## Hf3FeGa3Ge2 (space group P-62m)
r2SCAN+SOC results
magnetic anisotropy constant: 0.34 MJ/m³
magnetic anisotropy energy: 0.31 meV per magnetic atom